Calculated properties

- monoclinic Sc3Pd2Ge4 [C2/m, no. 12]: r2SCAN meta-GGA density of states at the Fermi energy 0.33 per eV per atom
- monoclinic AgMg5S6 [C2/m, no. 12]: r2SCAN meta-GGA density of states at the Fermi energy 0.36 per eV per atom
- hexagonal Ba2AgAuP2 [P-6m2, no. 187]: r2SCAN+rVV10 density of states at the Fermi energy 0.018 per eV per atom
- tetragonal FePt9Zn2 [P4/mmm, no. 123]: r2SCAN meta-GGA density of states at the Fermi energy 0.78 per eV per atom
- tetragonal Ta3Rh2Ir [P4/mmm, no. 123]: r2SCAN meta-GGA density of states at the Fermi energy 0.71 per eV per atom
- orthorhombic Sr3Mn2Sn7 [Cmmm, no. 65]: r2SCAN meta-GGA density of states at the Fermi energy 0.36 per eV per atom
- tetragonal Mn3B2 [P4/mbm, no. 127]: r2SCAN meta-GGA density of states at the Fermi energy 0.58 per eV per atom
- MgSi [Cmcm]: r2SCAN meta-GGA density of states at the Fermi energy 0.28 per eV per atom